First-principles data

| formula | space group | case | functional | remark | result |
|---|---|---|---|---|---|
| ordered Hf0.5Zr0.5O2 | Pc, monoclinic | complex formed by a gallium substitutional on hafnium and a titanium substitutional on hafnium, ordered alloy | DFT (r2SCAN) | the host may rearrange around Ga_Hf–Ti_Hf(+1); the host may rearrange around Ga_Hf–Ti_Hf(+2) | transition level above valence band (+2/+1) -0.25 eV |
| magnesite (MgCO3) | R-3c, rhombohedral | fluorine substitutional on oxygen | DD-RSH-CAM | - | transition level above valence band (+1/0) 5.99 eV; transition level below conduction band (+1/0) 4.15 eV; transition level above valence band (0/-1) 7.16 eV; transition level below conduction band (0/-1) 2.98 eV |